DFT results

Calculations on the ZrC(100)/ML h-BN junction with r2SCAN+rVV10 yield a work of adhesion W_adh for rigid separation of 0.390 J/m^2, an interlayer spacing at the contact of 3.418 Å, a work function Φ of the contact of 3.882 eV and a change in vacuum level upon adsorption of the 2D material of -0.478 eV. Calculations on monolayer BiOBr on Au(111) with r2SCAN+rVV10 yield a work of adhesion W_adh for rigid separation of 0.383 J/m^2, an interlayer spacing at the contact of 3.166 Å, a work function Φ of the contact of 5.330 eV and a change in vacuum level upon adsorption of the 2D material of -0.565 eV. With r2SCAN+rVV10, we obtain for the Cu(110)/ML arsenene junction a work of adhesion W_adh for rigid separation of 1.19 J/m^2, an interlayer spacing at the contact of 2.18 Å, a work function Φ of the contact of 4.49 eV and a change in vacuum level upon adsorption of the 2D material of -0.250 eV. Calculations on the graphite/ML MoS2 junction with r2SCAN+rVV10 yield a work of adhesion W_adh for rigid separation of 0.337 J/m^2, an interlayer spacing at the contact of 3.392 Å, a work function Φ of the contact of 4.316 eV and a change in vacuum level upon adsorption of the 2D material of 0.271 eV. Calculations on the Re(10-10)/ML PtSe2 junction with r2SCAN+rVV10 (remark: the sheet didn't stay whole) yield a work of adhesion W_adh for rigid separation of 4.190 J/m^2, an interlayer spacing at the contact of 1.802 Å, a work function Φ of the contact of 4.817 eV and a change in vacuum level upon adsorption of the 2D material of 0.459 eV. With r2SCAN+rVV10, we obtain for the Ag(100)/ML GaTe junction a work of adhesion W_adh for rigid separation of 0.594 J/m^2, an interlayer spacing at the contact of 2.73 Å and a work function Φ of the contact of 4.31 eV. Calculations on the Tl(0001)/ML MoSSe (S side down) junction with r2SCAN+rVV10 yield a work of adhesion W_adh for rigid separation of 0.515 J/m^2, an interlayer spacing at the contact of 3.04 Å, a work function Φ of the contact of 3.58 eV and a change in vacuum level upon adsorption of the 2D material of 0.310 eV.